Simulation summary

C20H8S2 (P21/c), external pressure of 1.5 GPa by DFT (LDA) (remark: doubtful) -> hole mass (harmonic mean over directions) 3.393 m_e
Ba2GaSbO6 (Fm-3m) by r2SCAN+D3(BJ) (remark: doubtful) -> hole mass (harmonic mean over directions) 1.031 m_e